DFT results

crystal & space group & system & method & remark & result \\
\hline
NbTa2 & Fd-3m & - & DFT-LDA & - & formation energy 0.2 eV per atom \\
Nd8CoGa3 & P63mc & - & r2SCAN meta-GGA & 4f levels left out & calculated band gap 0.0 eV \\
Y6As2Te3Se & C2/m, #12 & - & r2SCAN+rVV10 & - & mean Bader basin volume (Y) 16.5 Å³; mean Bader basin volume (As) 33.8 Å³; mean Bader basin volume (Te) 40.0 Å³; mean Bader basin volume (Se) 32.2 Å³ \\
K2Na4Be2O5 & P42/mnm, #136 & Mg substituting for Na, Wyckoff site 4e at 0, 0, 0.23, growth conditions giving the lowest defect formation energy & r2SCAN with HSE06 band edges & further charges may be stable & formation energy with Fermi level in mid gap -0.08 eV \\
Zn3TeS2 & Cc, #9 & - & r2SCAN shifted to the HSE06 gap & - & calculated onset above band gap 0.15 eV; onset of direct absorption at 10 per μm 3.85 eV; direct absorption at 589 nm 0.00 per μm; efficiency of an ideal solar cell 0.5 μm thick by direct absorption 8.5 % \\
Ba8Bi4H2O & I4/mmm, #139 & mobile electrons & r2SCAN with spin–orbit coupling & The undoped crystal's own electrons and holes change the coefficient by 10 μV/K or more up to 10¹⁸ per cm³ at 600 K and up to 10¹⁹ at 900 K, and the second set's often at heavier doping and lower temperature too. Those values, of which some even have their sign reversed, hang on the gap, and on giving electrons and holes the same relaxation time. r2SCAN usually makes a gap too narrow & Seebeck coefficient at 900 K (doping 1e+19 per cm³) -217 μV/K; Seebeck coefficient at 900 K (doping 1e+20 per cm³) -221 μV/K; Seebeck coefficient at 900 K (doping 1e+21 per cm³) -106 μV/K \\
V2FePd5 & Pbam & - & r2SCAN meta-GGA & - & formation energy -0.3 eV per atom \\
C_(Ge,Si) at the Ti5Si3(0001)/Si0.5Ge0.5(111) interface & - & 1.88×10¹⁴ atoms/cm² & r2SCAN meta-GGA & another sort of site lies lower; the contact is strongly strained; a lone dopant may differ; an idealized interface; this method failed its lab check & segregation energy (from the interior of Si0.5Ge0.5) -2.94 eV; segregation energy (from the interior of Ti5Si3) -3.37 eV; partition energy (inside Ti5Si3 less inside Si0.5Ge0.5) 0.43 eV \\
Sc4Zn3Si & R-3m & - & r2SCAN meta-GGA & - & interband ε2 (3 eV) 14; interband ε2 (5 eV) 9.1 \\
Sb2Te3 & Fdd2, #43 & Mössbauer signal from 121Sb nuclei & r2SCAN+rVV10 & - & isomer shift against InSb (Sb) -5.35 mm/s; quadrupole coupling (Sb) 3.58 mm/s; field gradient Vzz (Sb) -8.18 ×10²¹ V/m² \\
Ba3SrIrO6 & R-3c, #167 & (02-21) surface, top layer O (out of BaSrO2), then O, Ba, Ir, Ba, O, O, BaSrO2 and O, from the bulk band edges & HSE06 hybrid DFT & - & surface ionization energy 3.9 eV \\
Ba2VN3 & Cmce, #64 & Ni substituting for vanadium, in the growth regime where the defect forms most readily & r2SCAN with HSE06 band edges & - & formation energy with Fermi level at valence band top (charge 0) 2.16 eV; formation energy with Fermi level at valence band top (charge -1) 4.03 eV; formation energy with Fermi level at valence band top (charge -2) 5.54 eV \\
Cmcm BaPd(010) on Pm-3n V3Ge(110) & - & - & r2SCAN+rVV10 & - & work of separation 1.86 J/m²; shortest distance across 2.50 Å; contact potential -1.67 eV \\
La4Rh2I & R-3m & - & r2SCAN+rVV10 & - & wavelength (dip in reflectance) 490 nm; reflectance (dip in reflectance) 37 % \\
Ti4Ru5In & P4/mmm, #123 & - & r2SCAN meta-GGA & - & states at the Fermi level 0.23 per eV per atom \\
Ni2AuCuSn4 & P-3m1, #164 & - & DFT (PBEsol) & - & formation energy -0.2 eV per atom \\
Sc4PtAg3 & P4/mmm & - & r2SCAN meta-GGA & - & reflectance (450 nm) 31 %; reflectance (550 nm) 36 %; reflectance (633 nm) 49 %; reflectance (650 nm) 51 % \\
Sr2NiRuIn4 & Amm2, #38 & - & r2SCAN meta-GGA & - & unscreened plasma energy of free electrons 3.77 eV; least unscreened plasma energy over polarisations 2.56 eV; lowest plasmon 11.70 eV; plasmonic quality −ε1/ε2 at 633 nm 0.16; sunlight absorbed by an opaque piece 42 %; daylight through a 10 nm film 36 % \\
Tl2UPuBr8 & P2/m & - & r2SCAN+U shifted to the HSE06 gap & - & calculated onset above band gap 0.01 eV; direct absorption at 589 nm 0.37 per μm; efficiency of an ideal solar cell 0.5 μm thick by direct absorption 11.3 % \\
wurtz-stannite Li2CdSiS4 & - & p-type carriers & r2SCAN with spin–orbit coupling & - & Seebeck coefficient at 300 K (doping 1e+18 per cm³) 631 μV/K; Seebeck coefficient at 300 K (doping 1e+19 per cm³) 433 μV/K; Seebeck coefficient at 300 K (doping 1e+20 per cm³) 238 μV/K; Seebeck coefficient at 300 K (doping 1e+21 per cm³) 64 μV/K \\
Sc2HgB3 & P-3m1, #164 & - & r2SCAN meta-GGA & - & magnetic moment 0.0 μB per atom \\
CoPtF6 & P-31c, #163 & - & DFT-LDA & doubtful & calculated widest gap near the Fermi level 0.675 eV \\
cubic thulium oxide (110)/rhombohedral germanium telluride (11-20) heterostructure & - & - & r2SCAN+rVV10 with HSE06 band edges & 4f levels left out & valence offset (film less substrate) -3.35 eV; conduction offset (film less substrate) 1.59 eV \\
La3Al4Ge6 & P-3m1 & - & r2SCAN meta-GGA & - & electrons per atom (filled shells, Ge 4s) 1.3; band centre from the Fermi level (filled shells, Ge 4s) -9.14 eV; electrons per atom (filled shells, Ge 4p) 3.0; band centre from the Fermi level (filled shells, Ge 4p) -3.37 eV \\
CaVOSe2 & C2/m, #12 & - & r2SCAN meta-GGA & - & rms displacement along one axis at 0 K (Ca) 0.052 Å; rms displacement along one axis at 0 K (V) 0.047 Å; rms displacement along one axis at 0 K (O) 0.057 Å; rms displacement along one axis at 0 K (Se) 0.042 Å \\
BaTe4O9 & C2/c, #15 & - & HSE06 hybrid DFT & - & electronic permittivity 3.89; refractive index 1.97; birefringence 0.180; reflectance below the gap 0.107; electronic polarisability 28.1 Å³ per formula unit \\
AgCdInSe3 & Cm, #8 & Ag-on-Cd antisite defect & r2SCAN+rVV10 with HSE06 band edges & - & unpaired electrons (charge 0) 1; unpaired electrons (charge -1) 0.00 \\
Rh2B & Pnma, #62 & neutral Rh monovacancy, 4c site (0.12, 0.25, 0.6), under Rh-rich conditions & r2SCAN meta-GGA & - & unrelaxed formation energy 1.92 eV; change of net moment 0.0 μB \\
Nb3As2Te2 & R-3m, #166 & - & r2SCAN with the coupling to phonons & - & Sommerfeld coefficient γ in r2SCAN 14.64 mJ/(mol K²) \\
RbTi2Br9 & P2/c, #13 & H interstitial defect & r2SCAN+rVV10 with HSE06 band edges & - & zero phonon line (hole capture at charge 0) 1.87 eV; relaxation energy (hole capture at charge 0) 0.34 eV; emission peak if radiative (hole capture at charge 0) 1.53 eV; emission width at 300 K (hole capture at charge 0) 0.32 eV \\
Ba5Pt2O9 & P321 & O vacancy, site 6g at 0.18 0.49 0.47 & r2SCAN with HSE06 band edges & further charges may be stable & zero phonon line (electron capture at charge +1) 2.67 eV; relaxation energy (electron capture at charge +1) 0.56 eV; mean phonon energy (electron capture at charge +1) 55 meV; lower bound on the Huang Rhys factor (electron capture at charge +1) 10.1; classical barrier to nonradiative capture (electron capture at charge +1) 1.99 eV; emission peak if radiative (electron capture at charge +1) 2.11 eV \\
C28H32N2O4S4 & P-1 & - & r2SCAN+rVV10 & - & formation energy -0.1 eV per atom \\